Calculated properties

Calculations on orthorhombic ordered Si<sub>0.5</sub>Ge<sub>0.5</sub> (Pmma) with r2SCAN yield a cell volume V of 85.33 Å³ and a number of atoms in the cell of 4.

Calculations on Zn4SSe2Te (Aem2) with PBE yield a volume of the conventional unit cell of 770.8 Å³ and a number of atoms in the cell of 32.

Calculations on trigonal ordered Cs<sub>0.5</sub>Na<sub>0.5</sub>CdSb (P-3m1) with PBEsol yield a volume of the conventional unit cell (6 atoms) of 188.8 Å³ and a volume per atom of 31.47 Å³.

Calculations on hexagonal Sb<sub>2</sub>Si<sub>3</sub>S<sub>9</sub> (P6<sub>3</sub>/m) with PET-MAD-S 1.6+D3(BJ) (machine-learned potential) yield a volume of the unit cell of 719.8 Å³, a number of formula units Z of 2 and a volume per atom of 25.71 Å³.

With r2SCAN, we obtain for tetragonal Hf<sub>2</sub>VZn (P4/mmm) a volume of the conventional unit cell of 73.20 Å³ and a number of formula units Z of 1.

Calculations on monoclinic ZrSiP<sub>2</sub> (Pm) with PBEsol yield a unit cell volume of 65.52 Å³ and a number of atoms in the cell of 4.

With r2SCANh, we obtain for Sc7Al24SbN32 (Cmm2) a unit cell volume (128 atoms) of 1457 Å³ and a volume per atom of 11.38 Å³.

Calculations on cubic Sr<sub>6</sub>N<sub>2</sub>BiAs (Fm-3m) with r2SCAN yield a unit cell volume (Z = 4) of 1102 Å³.

With r2SCAN, we obtain for cubic Sc<sub>2</sub>RuPt (Fm-3m) a cell volume V of 270.1 Å³, a number of formula units Z of 4 and a volume per atom of 16.88 Å³.

With r2SCAN, we obtain for tetragonal TiNb<sub>6</sub> (I4/mmm) a unit cell volume (14 atoms) of 249.8 Å³.

Calculations on tetragonal Na<sub>2</sub>HgSe<sub>2</sub> (I4/mmm) with PET-OMat-S (machine-learned potential) yield a unit-cell volume of 306.2 Å³ and a number of formula units Z of 2.

With EAM (force field), we obtain for tetragonal Zr<sub>2</sub>Al (I4/mmm) a cell volume V of 131.5 Å³ and a number of formula units Z of 2.

With r2SCAN, we obtain for GeSiO4 (P21/c) a unit-cell volume of 102.5 Å³ and a number of formula units Z of 2.

With r2SCAN, we obtain for monoclinic Y<sub>2</sub>W<sub>4</sub>Zn<sub>3</sub>C<sub>3</sub> (C2/c) a cell volume (48 atoms) of 702.2 Å³ and a volume per atom of 14.63 Å³.

With PET-MAD-S 1.6 (machine-learned potential), we obtain for cubic ScB<sub>12</sub> a cell volume V (52 atoms) of 405.0 Å³.

With PBEsol, we obtain for PtSTe (P3m1) a unit cell volume of 60.45 Å³ and a number of formula units Z of 1.

With r2SCAN, we obtain for Rb5Nb3OF18 (I4cm) a cell volume of 1859 Å³ and a number of formula units Z of 4.

Calculations on trigonal Cu<sub>2</sub>Mg<sub>2</sub>CdTe<sub>4</sub> (P-3m1) with r2SCAN+rVV10 yield a volume of the unit cell of 215.4 Å³, a number of atoms in the cell of 9 and a volume per atom of 23.93 Å³.

With PBEsol, we obtain for In2GaAlO6 (P-6m2) a conventional cell volume of 112.6 Å³ and a number of formula units Z of 1.

With PBE, we obtain for NpB2 (P6/mmm) a unit cell volume (3 atoms) of 32.73 Å³ and a volume per atom of 10.91 Å³.

Calculations on trigonal ordered Mg<sub>0.25</sub>Cd<sub>0.75</sub>S (P3m1) with r2SCAN yield a volume of the conventional unit cell of 197.8 Å³ and a number of atoms in the cell of 8.

Calculations on tetragonal V<sub>5</sub>RuFe<sub>4</sub> (P4/mmm) with PBEsol yield a cell volume V (10 atoms) of 118.0 Å³.

Calculations on rhombohedral ordered Cd<sub>0.25</sub>Zn<sub>0.75</sub>S<sub>0.75</sub>Se<sub>0.25</sub> (R3m) with LDA yield a volume of the unit cell (hexagonal axes, 24 atoms) of 499.4 Å³.

With MACE-MPA-0 (machine-learned potential), we obtain for hexagonal MgCuO2 (P-6m2) a unit cell volume (Z = 1) of 44.74 Å³ and a volume per atom of 11.19 Å³.